Simulation summary

## RuTe₂ (space group #205)
SevenNet-0 (machine-learned potential) results
unit cell volume (Z = 4): 270.8 Å³

## MnPd₂Co₃ (space group #12)
DFT-PBEsol results
unit cell volume (Z = 2): 148.0 Å³
volume per atom: 12.33 Å³

## SrAl2S4 (space group I422)
WC results
unit cell volume (14 atoms): 318.5 Å³

## LiMg₆InO₈ (space group #123)
DFT-PBE results
unit cell volume: 160.9 Å³
number of formula units Z: 1

## Al₃B₅N₈ (space group #5)
DFT-PBE results
unit cell volume (Z = 2): 286.5 Å³

## ferberite (FeWO₄)
DFT-PBEsol results
unit cell volume: 129.6 Å³
number of formula units Z: 2

## Mg₂Ga₂O₅ (space group #57)
DFT (r2SCAN) results
unit cell volume (36 atoms): 370.1 Å³

## ZrSiO₄ (space group #216)
DFT-PBEsol results
unit cell volume (24 atoms): 560.2 Å³
volume per atom: 23.34 Å³